First-principles data

cubic CuZrF$_6$ in Fm$\bar{3}$m by r2SCAN+D3(BJ) -> cell volume (32 atoms) 514.0 Å³